Simulation summary

Compound, Symmetry, System, Theory, Remark, Result
I6K3O18Tl, "P-1, #2", -, r2SCAN, -, volume per atom 17 Å^3/atom
carbon disulphide (CS2), "P4_2/mnm, #136", pressurized to 3 GPa, PET-MAD-S 1.6+D3(BJ) (machine-learned potential), -, lowest zone-centre optic mode frequency (negative when imaginary) 101.6 1/cm
ZrTi2MoGe2, P4mm, -, PET-MAD-S 1.6 (machine-learned potential), -, bulk modulus B0 137 GPa
Br2H12Sr7, "P-6, #174", holes, HSE06+SOC, -, Seebeck coefficient at 600 K and a carrier concentration of 1e+18 cm⁻³ 752 μV K⁻¹; Seebeck coefficient at 600 K and a carrier concentration of 1e+19 cm⁻³ 553 μV K⁻¹; Seebeck coefficient at 600 K and a carrier concentration of 1e+20 cm⁻³ 356 μV K⁻¹; Seebeck coefficient at 600 K and a carrier concentration of 1e+21 cm⁻³ 163 μV K⁻¹
Au2O4SiZn, "I-4, #82", same cell size and shape as Ag2ZnSiO4, HSEsol, doubtful, computed bandgap 0.4 eV
Ca5Zn3, "Fmmm, #69", "Ni_Zn center (8-fold site), 1/12 substitution", HSE06, doubtful: it includes the strain energy of another functional's geometry, substitutional energy 0.7 eV
Ag6AsPSe8, "Pm, #6", -, LDA, doubtful: the gap is so narrow that the bands may be crossed or inverted, computed bandgap 0.0 eV
Y(CN2)F, P21/m, F vacancy, r2SCAN with HSE06 band edges, -, zero-phonon line for hole capture in charge state 0 3.75 eV; structural relaxation energy after a defect of charge 0 captures a hole 1.19 eV; average phonon energy for hole capture in charge state 0 47 meV; lower bound on the Huang–Rhys factor S for hole capture in charge state 0 25.2; classical hole capture barrier from the configuration coordinate diagram (initial charge 0) 1.38 eV; peak emission energy Eem for hole capture at charge 0 (if radiative) 2.56 eV